First-principles data

Within r2SCAN+rVV10, a MgAl2O4(100) (Fd-3m)/Pb2ZrTiO6(110) (I4mm) [perovskite (100)] junction is found to have a minimum distance across the interface d_min of 1.80 angstrom.
Within r2SCAN+rVV10, BaBiSe3 (C2/m) is found to have an electric field gradient V_zz at Ba of 9.47 ×10²¹ V/m², a η_Q(Ba) of 0.96, an absolute value of the nuclear quadrupole coupling constant of barium of 54.0 MHz, a frequency of the uppermost Ba NQR line of 30.9 MHz, an electric field gradient V_zz at Bi of -35.1 ×10²¹ V/m² and a η_Q(Bi) of 0.10.
Within r2SCAN, ordered Hf0.5Zr0.5C (R-3m, No. 166) is found to have a resistivity ρ_a at room temperature of 16 μΩ-cm and a ρ_c(300 K) of 15 μΩ-cm.
the β-Ga2O3/β-Ga0.75Al1.25O3 interface, pseudomorphic on β-Al0.5Ga1.5O3(−201) was studied in a dielectric-dependent hybrid with spin–orbit coupling, where its conduction band step from β-Ga2O3 to β-Ga0.75Al1.25O3 equals 1.05 eV, its computed energy gap of β-Ga2O3 equals 5.16 eV and its computed energy gap of β-Ga0.75Al1.25O3 equals 6.51 eV.
Within r2SCAN+rVV10, KC4O3SF9 (P-1, No. 2) is found to have a C24 of -1.6 GPa, a C25 of 1.2 GPa, a C26 of -2.6 GPa, a C34 of 2.8 GPa, a C35 of -0.3 GPa and a C36 of 2.4 GPa.
Within r2SCAN, CoNi4Li3O8 (C2/m, No. 12) is found to have a density of 5.44 g/cm³, a ΔE vs. competing phases of 9 meV per atom, an E_coh per atom of 4.68 eV atom⁻¹ and an electronic density of states at the Fermi level N(E_F) of 0.11 per eV per atom.
Within HSE06, TaLaMg2O6 (R-3, No. 148) is found to have a formation energy per atom of -2.99 eV atom⁻¹.
Ga2PAs (R-3m) was studied in r2SCAN, where its cell volume per atom equals 21.7 Å³/atom.
PdIr2Cr (R-3m, No. 166) was studied in r2SCAN, where its magnetic moment equals 0.00 μB/atom.
Within r2SCAN, Al2Ca3P4 (C2/c, No. 15) is found to have a constant-volume specific heat capacity at 298 K of 0.667 kJ/(kg K).
Within r2SCAN, tetragonal yttrium dicarbide is found to have a vibrational Helmholtz free energy at 50 K of 81 meV per atom, a vibrational Helmholtz free energy at 100 K of 79 meV per atom, a vibrational Helmholtz free energy at 200 K of 70 meV per atom, a vibrational Helmholtz free energy at 298 K of 53 meV per atom, a vibrational Helmholtz free energy at 600 K of -34 meV per atom and a vibrational Helmholtz free energy at 1000 K of -202 meV per atom.
GaAg2Ca8 (C2/m, No. 12) was studied in r2SCAN, where its shear modulus equals 10.7 GPa, its Young's modulus E equals 28.1 GPa, its Poisson's ratio ν equals 0.32, its density equals 2.86 g/cm³, its inverse volume compressibility equals 25.4 GPa and its universal anisotropy factor A_U equals 0.66.